First-principles data

Q: What does HSE give for Sr6SeTe5 in C2/m, monoclinic?
A: The unit cell volume (Z = 2) is 873.6 Å³.

Q: What does r2SCAN+SOC give for Cd4Bi in P-3m1, trigonal?
A: The unit cell volume (Z = 1) is 123.6 Å³.

Q: What does HSE give for cubic Mn2FeGa (remark: doubtful)?
A: The cell volume (Z = 4) is 246.7 Å³.

Task: estimate the r²SCAN result for V3PdAg in I4mm, tetragonal.
Answer: volume of the conventional unit cell 146.5 Å³ and number of formula units Z 2

Q: What does r²SCAN give for Ti in P6/mmm?
A: The unit cell volume (3 atoms) is 51.03 Å³ and the volume per atom is 17.01 Å³.

Task: estimate the r2SCAN+U result for NaCu2MnCl6 in C2/c, monoclinic.
Answer: conventional cell volume 890.0 Å³, number of formula units Z 4 and volume per atom 22.25 Å³

Q: What does GGA-PBEsol give for Sc5Y3N8 in R-3m?
A: The volume of the conventional unit cell (hexagonal axes) is 590.9 Å³ and the number of formula units Z is 3.

Q: What does r²SCAN give for K2LiCuSi4 in Ama2?
A: The unit cell volume (Z = 4) is 840.3 Å³.

Task: estimate the r²SCAN result for Co3NiIr2 in C2/m, monoclinic.
Answer: cell volume (Z = 2) 145.9 Å³

Task: estimate the PW91 result for Cd6S3SeTe2 in P3m1, trigonal.
Answer: unit cell volume (12 atoms) 352.0 Å³

Q: What does r²SCAN give for Na6OsO6 in R-3, rhombohedral?
A: The cell volume (hexagonal axes) is 496.1 Å³ and the number of atoms in the cell is 39.

Q: What does SevenNet-l3i5 (machine-learned potential) give for NaAgCl2 in P4/mmm, tetragonal?
A: The unit-cell volume is 89.89 Å³ and the number of atoms in the cell is 4.

Task: estimate the PBE+U result for NaSrCo2F7 in Imma, orthorhombic.
Answer: conventional cell volume 610.7 Å³ and number of formula units Z 4

Task: estimate the PET-MAD-S 1.6 (machine-learned potential) result for LaAlPAs in Pmm2.
Answer: volume of the unit cell 344.9 Å³ and number of formula units Z 3

Q: What does SG4 give for TeO3 in Pnna, orthorhombic?
A: The unit cell volume (Z = 4) is 211.2 Å³.

Task: estimate the optB86b-vdW result for TiFeNi2 in I4/mmm, tetragonal.
Answer: unit cell volume 93.65 Å³ and number of atoms in the cell 8

Task: estimate the r2SCANh result for rocksalt SrTe in Fm-3m, cubic.
Answer: cell volume V (Z = 4) 301.6 Å³

Task: estimate the EAM (force field) result for Pt2Ag3 in I4/mmm, tetragonal.
Answer: unit cell volume (Z = 2) 156.7 Å³

Q: What does GGA-PBEsol give for Li4Sb3Br3 in Cm, monoclinic?
A: The cell volume V (20 atoms) is 555.2 Å³ and the volume per atom is 27.76 Å³.

Task: estimate the r²SCAN result for InAsO4 in P2_1/c, monoclinic.
Answer: cell volume V (12 atoms) 129.5 Å³ and volume per atom 10.79 Å³

Q: What does GGA-PBEsol give for WPt3 in Pmmn, orthorhombic?
A: The cell volume V is 120.1 Å³, the number of atoms in the cell is 8 and the volume per atom is 15.01 Å³.

Task: estimate the r²SCAN result for Li5Zn4Pb in C2, monoclinic.
Answer: cell volume V (40 atoms) 623.2 Å³

Task: estimate the MACE-MPA-0 (machine-learned potential) result for WP2 in C2/m, monoclinic.
Answer: cell volume (12 atoms) 178.6 Å³

Q: What does GGA-PBEsol give for PtAu2 in I4/mmm, tetragonal?
A: The conventional cell volume (Z = 2) is 97.71 Å³.

Task: estimate the PET-OMat-S (machine-learned potential) result for Tl2S in P-3m1, trigonal.
Answer: unit cell volume (3 atoms) 100.8 Å³

Q: What does r²SCAN give for SrCaO2 in R-3m?
A: The unit-cell volume (hexagonal axes) is 186.5 Å³ and the number of formula units Z is 3.

Task: estimate the rVV10 result for MnCoSe2 in P-4m2, tetragonal (remark: doubtful).
Answer: volume of the unit cell (Z = 1) 78.98 Å³

Task: estimate the r²SCAN result for NaSnAs in P6_3mc, hexagonal.
Answer: conventional cell volume 164.2 Å³ and number of atoms in the cell 6

Q: What does GGA-PBEsol give for Au3InPd4 in P-3m1, trigonal?
A: The conventional cell volume is 301.4 Å³ and the number of formula units Z is 2.

Q: What does GGA-PBEsol give for PtAs2 in C2/m?
A: The volume of the conventional unit cell is 217.8 Å³ and the number of atoms in the cell is 12.

Q: What does GGA-PBEsol give for In6AlN7 in R3m?
A: The cell volume (hexagonal axes) is 620.0 Å³ and the number of formula units Z is 3.

Q: What does HSE06+D3 give for BaTh2Se5 in I4/mcm?
A: The volume of the conventional unit cell is 854.7 Å³ and the number of atoms in the cell is 32.